{"formula": "Ni4PdCoSi12", "sg": "Cmmm, orthorhombic", "xc": "PET-OMat-S (machine-learned potential)", "volume of the unit cell (36 atoms) [Å³]": 491.0}
{"formula": "Ba9Ca17SnO27", "sg": "P3m1", "xc": "r2SCAN0", "unit-cell volume [Å³]": 864.5, "number of formula units Z": 1}
{"formula": "NbTaYLaO8", "sg": "C2, monoclinic", "xc": "PBE", "cell volume V (24 atoms) [Å³]": 321.4}
{"formula": "CsClF6", "sg": "R-3, rhombohedral", "xc": "PBEsol", "unit cell volume (hexagonal axes) [Å³]": 424.8, "number of formula units Z": 3}